{"formula": "cubic HfPtSi", "sg": "F-43m", "xc": "revTPSS", "volume of the unit cell (Z = 4) [Å³]": 220.2, "volume per atom [Å³]": 18.35}
{"formula": "rhombohedral PtTe", "sg": "R-3m", "xc": "r²SCAN+D3(BJ)", "volume of the unit cell (hexagonal axes, 12 atoms) [Å³]": 273.5, "volume per atom [Å³]": 22.79}
{"formula": "triclinic YTiBr2Cl4", "sg": "P1", "xc": "HSE06+D3(BJ)", "volume of the unit cell (Z = 1) [Å³]": 221.3}
{"formula": "trigonal CaMg2N2", "sg": "P-3m1", "xc": "r²SCAN", "volume of the unit cell [Å³]": 65.15, "number of formula units Z": 1, "volume per atom [Å³]": 13.03}
{"formula": "hexagonal BaBr2", "xc": "PBEsol", "volume of the unit cell (9 atoms) [Å³]": 292.5}
{"formula": "Mn8Ga4CN3", "sg": "P-3m1", "xc": "r²SCAN", "volume of the unit cell (Z = 1) [Å³]": 188.6, "volume per atom [Å³]": 11.79}
{"formula": "tetragonal LaZnSi", "sg": "I-4m2", "xc": "r²SCAN", "volume of the unit cell [Å³]": 268.5, "number of formula units Z": 4, "volume per atom [Å³]": 22.38}
{"formula": "GeBi4Te7", "sg": "P-3m1", "xc": "rev-vdW-DF2", "volume of the unit cell (12 atoms) [Å³]": 400.2}